Simulation summary

Task: estimate the r2SCAN+rVV10 result for Rb3K4LiCl8 in C2/m.
Answer: energy of formation -2.21 eV per atom

Task: estimate the vdW-DF3-opt2 result for Zr4SnC2Se in P-6m2.
Answer: energy of formation -1.10 eV per atom

Q: What does r2SCAN+rVV10 give for In2TeS4 in I-4?
A: The energy of formation is -0.33 eV per atom.

Task: estimate the HSE result for Rb2PtC2 in P-3m1.
Answer: energy of formation -0.10 eV per atom

Task: estimate the r²SCAN result for LiSiSe2 in P-1.
Answer: energy of formation -0.86 eV per atom

Task: estimate the r²SCAN result for La2FeZnC in P4/mmm.
Answer: energy of formation -0.15 eV per atom

Q: What does r2SCAN+U give for NiGeRuO5 in P-1?
A: The energy of formation is -1.41 eV per atom.

Task: estimate the r2SCAN+rVV10 result for C14H8AsF8N3S in C2/c.
Answer: energy of formation -0.55 eV per atom